According to r2SCAN+rVV10, PbHSe in P21/c, No. 14 has a cell volume of 325.2 Å³ and a number of formula units Z of 4.
According to r²SCAN, Zn4PtPd3 in Pmmm, No. 47 has a unit cell volume (Z = 1) of 111.8 Å³.
At the HSE06 level, AlIn2AgF6 in Fm-3m, No. 225 shows a cell volume of 632.6 Å³, a number of atoms in the cell of 40 and a volume per atom of 15.81 Å³.
According to r2SCAN+rVV10, WTe3O12 in P-1, No. 2 has a volume of the unit cell of 184.2 Å³, a number of atoms in the cell of 16 and a volume per atom of 11.51 Å³.
According to r2SCAN+rVV10, silver titanate in C2/c, No. 15 has a volume of the conventional unit cell (Z = 8) of 620.2 Å³.
According to PBE, VTa2TiO8 in P2/m, No. 10 has a volume of the unit cell of 136.7 Å³, a number of atoms in the cell of 12 and a volume per atom of 11.39 Å³.
According to SevenNet-0 (machine-learned potential), Zn3Cd2MgO6 in C222, No. 21 has a unit cell volume of 331.7 Å³, a number of formula units Z of 2 and a volume per atom of 13.82 Å³.
At the PBEsol level, Ni4PdCo3 in Cm, No. 8 shows a conventional cell volume (16 atoms) of 176.4 Å³.
At the PET-MAD-S 1.6 (machine-learned potential) level, Y2InSc2N5 in Immm, No. 71 shows a unit cell volume of 259.4 Å³ and a number of formula units Z of 2.
At the r²SCAN level, Th2B2C3 in C2/m, No. 12 shows a volume of the conventional unit cell (Z = 2) of 192.4 Å³.
At the PBE level, Ga4V2Er in I4/mmm, No. 139 shows a volume of the conventional unit cell (14 atoms) of 228.3 Å³.
At the LDA level, ZnHfN2 in P3m1 shows a volume of the conventional unit cell (4 atoms) of 46.21 Å³.
At the OFR2 level, Mg4Te3S in Amm2, No. 38 shows a unit cell volume of 496.7 Å³, a number of formula units Z of 2 and a volume per atom of 31.05 Å³.
According to r²SCAN, K3Ca2Cm3S8 in R-3m, No. 166 has a volume of the conventional unit cell (hexagonal axes, 48 atoms) of 1245 Å³.
At the r2SCAN+D4 level, zinc molybdate in P-43m, No. 215 shows a cell volume (Z = 1) of 77.70 Å³.
According to r²SCAN, InTi3 in Fmmm, No. 69 has a conventional cell volume (Z = 4) of 288.0 Å³ and a volume per atom of 18.00 Å³.